Calculated properties

When BiI2Br [C2/m] is calculated with r2SCAN+rVV10, the calculated band gap is 1.71 eV.
When YPbS2 [P4/mmm] is calculated with LDA, the calculated band gap is 0.00 eV.
When LiHfNSe [Pmmn] is calculated with r2SCAN+rVV10, the calculated band gap is 2.02 eV.
When Ga2AlP3 [P3m1] (on the lattice of Ga2AlAs3) is calculated with PBEsol, the calculated band gap is 1.10 eV.
When KLaGe4 [P-3m1] is calculated with r2SCAN, the calculated band gap is 0.00 eV.
We ran evGW0 on RbCaIrH6 [F-43m] and found that its calculated band gap is 5.46 eV.
When LiNiF4 [P1] is calculated with r2SCAN+U, the calculated band gap is 1.19 eV.
We ran HSE06 on B2C [P4/mbm] and found that its calculated band gap is 2.94 eV.
When NaNiF4 [C2] is calculated with r2SCAN+U, the calculated band gap is 1.15 eV.
When SrSc2S4 [Pnma] is calculated with r2SCAN, the calculated band gap is 1.72 eV.
We ran HSE06 on Cs2MgCl4 [Pnma] and found that its calculated band gap is 6.52 eV.
When K3Nb3O6(BO3)2 [P-62m] is calculated with HSE06, the calculated band gap is 3.49 eV.